Calculated properties

L12 CoNi3 [Pm-3m] was studied in DFT (r2SCAN), where its mean Bader basin volume (Co) equals 10.4 Å³ and its mean Bader basin volume (Ni) equals 10.7 Å³. Li2PdH5 [Cmcm] was studied in DFT (r2SCAN), where its mean Bader basin volume (Li) equals 3.5 Å³, its mean Bader basin volume (Pd) equals 19.8 Å³ and its mean Bader basin volume (H) equals 9.1 Å³.